| compound | space group | case | measured | functional | result |
|---|---|---|---|---|---|
| L12 GeNi3 | Pm-3m | under uniaxial strain of +1.6% in the [111] direction, other dimensions fixed | - | r²SCAN | density of states within about 0.2 eV of the Fermi energy 0.596 states/eV per atom; mean carrier speed at the Fermi energy 1.497 10⁵ m/s; energy relative to the unstrained structure 3.181 meV atom⁻¹; σ_uniaxial (tensile > 0) 5.598 GPa |
| Cd4Co | I4/m | +2.25% biaxial (001) strain at constant perpendicular cell length | - | HSEsol | computed band gap E_g 0.00 eV |
| Pt2SnU2 | P42/mnm | - | - | r²SCAN | density of states at the Fermi energy 0.77 per eV per atom |
| CaCO3 | C2/c | - | CaCO3 (calcite, R-3c): bulk modulus 76.8 GPa (isotropic polycrystalline average) | r²SCAN | bulk elastic modulus 103 GPa |
| Eu2H6Os | Fm-3m | - | - | r²SCAN shifted to the HSE06 gap | long-wavelength limit of the optical refractive index n_∞ 2.39; clamped-ion dielectric permittivity ε(∞) 5.69; 589 nm refractive index 2.95; E_onset (direct absorption, α = 1/μm) 2.16 eV; computed absorption threshold measured from the band-gap energy 0.09 eV; E_onset (direct absorption, α = 10/μm) 2.27 eV |
| Bi5In4Sr5 | P4nc | - | - | r²SCAN+rVV10 | Bader partial charge averaged over Sr sites 1.38 e; Bader partial charge averaged over In sites -0.15 e; Bader partial charge averaged over Bi sites -1.26 e |
| BaAu2P4 | Fddd | C on P's site | - | r²SCAN with HSE06 band edges | (1+/0) CTL above the VBM 0.17 eV; (1+/0) CTL below the CBM 0.51 eV; (0/1-) CTL above the VBM 0.58 eV; (0/1-) CTL below the CBM 0.11 eV |
| Ni2Pt9Ti | P4/mmm | - | - | r²SCAN | maximum spin moment within an atomic sphere 1.02 μ_B |